Task: estimate the r2SCAN+rVV10 result for trigonal zirconium selenite (space group P-3m1).
Answer: energy offset between the first and second valence bands 0.11 eV

Task: estimate the r²SCAN result for monoclinic AuInS2 (space group P2/c).
Answer: energy offset between the first and second valence bands 0.98 eV

Q: What does r2SCAN+rVV10 give for K3ErTm2Se6 (space group C2/m)?
A: The energy offset between the first and second valence bands is 0.00 eV.

Task: estimate the r²SCAN result for Na2Li2TiS4 (space group I-42m).
Answer: energy offset between the first and second valence bands 0.00 eV

Task: estimate the r2SCAN+rVV10 result for C6H6Br2O3 (space group C2/c).
Answer: energy offset between the first and second valence bands 0.00 eV

Q: What does r²SCAN give for rhombohedral rubidium hexafluoroarsenate(V) (space group R-3m)?
A: The energy offset between the first and second valence bands is 0.00 eV.

Q: What does r²SCAN give for LuCd2SbO6 (space group R3)?
A: The energy offset between the first and second valence bands is 0.00 eV.

Task: estimate the r²SCAN result for rhombohedral PdSi64 (space group R-3m).
Answer: energy offset between the first and second valence bands 0.00 eV

Task: estimate the r2SCAN+rVV10 result for LiPaSnS4 (space group Imma).
Answer: energy offset between the first and second valence bands 0.06 eV

Q: What does r2SCAN+rVV10 give for triclinic C5H16Cl2MgO9P2 (space group P-1)?
A: The energy offset between the first and second valence bands is 0.00 eV.

Task: estimate the r2SCAN+rVV10 result for AgC6F5 (space group Cmcm).
Answer: energy offset between the first and second valence bands 0.41 eV

Task: estimate the r2SCAN+rVV10 result for tetragonal KBa4Sb3O (space group I4/mcm).
Answer: energy offset between the first and second valence bands 0.00 eV

Q: What does r²SCAN give for monoclinic Cu6Zn3Sn3Se4S8 (space group Cm)?
A: The energy offset between the first and second valence bands is 0.00 eV.

Q: What does r²SCAN give for orthorhombic SrGaO(BO3) (space group Pccn)?
A: The energy offset between the first and second valence bands is 0.00 eV.

Q: What does r2SCAN+rVV10 give for triclinic C17H17BrN2 (space group P-1)?
A: The energy offset between the first and second valence bands is 0.00 eV.

Task: estimate the r2SCAN+rVV10 result for monoclinic C18H16N6 (space group P21/c).
Answer: energy offset between the first and second valence bands 0.00 eV

Q: What does r2SCAN+rVV10 give for PbS (space group P63mc)?
A: The energy offset between the first and second valence bands is 1.67 eV.

Task: estimate the r2SCAN+rVV10 result for orthorhombic Na2CuMgBr5 (space group Cmc21).
Answer: energy offset between the first and second valence bands 0.00 eV

Q: What does r2SCAN+rVV10 give for C6H6ClNO2S (space group Cc)?
A: The energy offset between the first and second valence bands is 0.00 eV.

Q: What does r²SCAN give for monoclinic CsHS2O6F2 (space group C2/c)?
A: The energy offset between the first and second valence bands is 0.00 eV.

Q: What does r2SCAN+rVV10 give for cubic rubidium astatide (space group Fm-3m)?
A: The energy offset between the first and second valence bands is 0.00 eV.

Q: What does r²SCAN give for orthorhombic Pa3UN7 (space group Cmcm)?
A: The energy offset between the first and second valence bands is 0.25 eV.

Q: What does r²SCAN give for tetragonal Li2AcInO4 (space group I-42m)?
A: The energy offset between the first and second valence bands is 0.00 eV.

Task: estimate the r2SCAN+rVV10 result for orthorhombic Ba4PbBr10 (space group Immm).
Answer: energy offset between the first and second valence bands 0.00 eV

Task: estimate the r2SCAN+rVV10 result for CdI2-type platinic oxide.
Answer: energy offset between the first and second valence bands 1.32 eV

Task: estimate the r²SCAN result for monoclinic Ba3Zn6Si4TeO20 (space group C2/m).
Answer: energy offset between the first and second valence bands 0.21 eV

Task: estimate the r²SCAN result for wurtzite aluminium arsenide.
Answer: energy offset between the first and second valence bands 0.00 eV

Q: What does r²SCAN give for monoclinic ZrTiPt2Sn2 (space group Pm)?
A: The energy offset between the first and second valence bands is 0.00 eV.

Q: What does r²SCAN give for rhombohedral barium silicofluoride (space group R-3m)?
A: The energy offset between the first and second valence bands is 0.00 eV.

Q: What does r²SCAN give for monoclinic Na4BaO3 (space group Cc)?
A: The energy offset between the first and second valence bands is 0.00 eV.

Task: estimate the r²SCAN result for monoclinic Na2LiSc3Se6 (space group C2/m).
Answer: energy offset between the first and second valence bands 0.00 eV

Q: What does r²SCAN give for lawsonite (CaAl2Si2O7(OH)2·H2O) (space group Cmcm)?
A: The energy offset between the first and second valence bands is 0.00 eV.